At the GFN1-xTB (tight binding) level, rhombohedral AlB4N3As2 (R3m) shows a unit cell volume (hexagonal axes) of 301.5 Å³, a number of formula units Z of 3 and a volume per atom of 10.05 Å³.
At the DFT-r2SCAN level, monoclinic ordered InP0.6Sb0.4 (C2) shows a unit cell volume of 583.2 Å³, a number of atoms in the cell of 20 and a volume per atom of 29.16 Å³.
According to DFT-r2SCAN, Ruddlesden-Popper Sr2TiO4 (I4/mmm) has a unit cell volume of 191.3 Å³ and a number of formula units Z of 2.
At the r²SCAN+U+rVV10 level, monoclinic Mn4AsBr5 (Cm) shows a unit cell volume (20 atoms) of 601.0 Å³.
At the DFT-r2SCAN level, triclinic NaCuCo2O4 (P-1) shows a unit cell volume (8 atoms) of 72.59 Å³.
According to r²SCAN+rVV10, monoclinic TlLaSe3 (P2_1/m) has a unit cell volume of 292.2 Å³ and a number of atoms in the cell of 10.
According to r²SCAN+rVV10, monoclinic CsLaSiS4 (P2_1/m) has a unit cell volume of 387.5 Å³ and a number of atoms in the cell of 14.
According to DFT-PBEsol, rhombohedral Cu2ScInO4 (R-3m) has a unit cell volume (hexagonal axes) of 627.4 Å³ and a number of atoms in the cell of 48.
At the PET-OMat-S (machine-learned potential) level, tetragonal MnNi5Al (P4/mmm) (remark: not the ground state) shows a unit cell volume (7 atoms) of 85.26 Å³ and a volume per atom of 12.18 Å³.
According to SevenNet-0 (machine-learned potential), chalcopyrite AgAlS2 (I-42d) has a unit cell volume (Z = 4) of 348.5 Å³.
According to MACE-MPA-0 (machine-learned potential), orthorhombic Pt5Zn3 (Cmmm) has a unit cell volume of 237.8 Å³ and a number of formula units Z of 2.
According to DFT-PBEsol, Ac2SbTe (I41/amd) has a unit cell volume (Z = 4) of 588.3 Å³.